Calculated properties

Task: estimate the r²SCAN+rVV10 result for CeScCdH7 (space group Pm, monoclinic).
Answer: density 4.96 g/cm³, energy above competing phases 138 meV/atom, cohesive energy 3.00 eV/atom and states at Fermi level 0.11 per eV per atom